Calculations on Hg2(SH)SCl (P21/m) with HSE06+D3 yield a unit cell volume of 272.8 Å³, a number of atoms in the cell of 12 and a volume per atom of 22.73 Å³.